When a film of AlP(110) [F-43m] on AgInO2(01-12) [R-3m] is calculated with r²SCAN+rVV10, the work per unit area to separate the interface into two free surfaces is 1.49 J/m², the shortest interfacial contact distance is 1.77 Å and the interface dipole potential is 0.87 eV.
We ran r²SCAN on Cu5In2S7 (space group C2, monoclinic) and found that its incompressibility is 81 GPa.
We ran r²SCAN on Hf2VSi2Ge (space group Cmmm) (on the lattice of Ti2VSi2Ge) and found that its calculated band gap is 0.00 eV.
When a film of Cu2O(110) [Pn-3m] on GeO2(100) [P42/mnm] is calculated with r²SCAN+rVV10, the shortest interfacial contact distance is 1.87 Å and the interface dipole potential is -1.21 eV.
We ran r²SCAN on Dy on ZnSe(001) and found that its interfacial energy is -3.36 J/m².
We ran r²SCAN+U on SmCu3Fe4O12 (space group Im-3, cubic) (temperature: 600 K) and found that its isotope-pure lattice thermal conductivity (LTC) is 3.9 W/(m K), its constant-volume volumetric heat capacity ρc_v is 3.82 MJ/(m³ K), its heat-capacity-weighted anharmonic linewidth-to-frequency ratio in percent is 3.9 and its force from third-order IFCs as % of that from second-order IFCs at classical thermal displacements is 20.
We ran r²SCAN on Ti4Ta2Mo (space group P-1, triclinic) and found that its E_f is 0.01 eV atom⁻¹.
When the (11-20) facet of potassium tetrabromogallate (space group R3c, rhombohedral) (outermost layer a half-occupied layer of Br, subsurface a half-occupied layer of Br and K) is calculated with r²SCAN+rVV10, the surface relaxation Δz of the outer Br atoms (relative to the slab center, outward positive) is 0.09 Å.
We ran PET-OMat-S (machine-learned potential) on Ni2CoTaO6 (space group R3, rhombohedral) and found that its modulus of rigidity (Hill average) is 74.67 GPa, its Hill Young's modulus EH is 196.9 GPa, its elastic constant C11 is 294.1 GPa, its elastic constant C12 is 140.3 GPa, its elastic constant C13 is 125.5 GPa and its elastic constant C33 is 261.9 GPa.
When In3GaSe3S (space group Cm, monoclinic) is calculated with MACE-MPA-0+D3(BJ) (machine-learned potential), the modulus of rigidity (Hill average) is 15.89 GPa, the Hill Young's modulus EH is 39.99 GPa and the Poisson's ratio (Hill) is 0.258.
When the (0001) facet of 1T-titanium diselenide is calculated with r²SCAN+rVV10, the workfunction is 5.54 eV.
We ran PBEsol on the (10-10) facet of YAgSn (space group P63mc, hexagonal) (film thickness 8.1 Å) and found that its DOS near EF (about ±0.2 eV) is 0.624 states/eV per atom.
When Fe3PtAs8 (space group P2/m, monoclinic) is calculated with HSE06, the calculated band gap is 0.00 eV.
When Sr2Cu2Si (space group C2/c) is calculated with r²SCAN, the elastic tensor component C44 is 24.4 GPa, the elastic tensor component C55 is 36.9 GPa, the elastic tensor component C66 is 19.1 GPa, the elastic tensor component C15 is -8.6 GPa, the elastic tensor component C25 is 5.7 GPa and the elastic tensor component C35 is -12.6 GPa.
We ran r²SCAN on MgAl3SiO6(BO3) (space group Pnma) and found that its mean Mg Bader volume is 5.0 Å3, its mean Al Bader volume is 3.3 Å3, its mean Si Bader volume is 2.8 Å3, its mean B Bader volume is 1.6 Å3 and its mean O Bader volume is 15.3 Å3.
We ran r²SCAN on SrIrSn3 (space group I4mm, tetragonal) and found that its 4d-projected local density of states at the Fermi level per eV per strontium atom is 0.22, its 5d-projected local density of states at the Fermi level per eV per iridium atom is 0.38, its 5s-projected local density of states at the Fermi level per eV per tin atom is 0.052 and its 5p-projected local density of states at the Fermi level per eV per tin atom is 0.26.